intermetallic Ca₂Ag₃Sn₅ (No. 36)
functional: DFT-r2SCAN
ρλ figure of merit along the worst transport axis: 41.7 ×10⁻¹⁶ Ω m²

Zr5RuSb3 (P63/mcm)
functional: DFT-r2SCAN
ρλ figure of merit along the worst transport axis: 26.5 ×10⁻¹⁶ Ω m²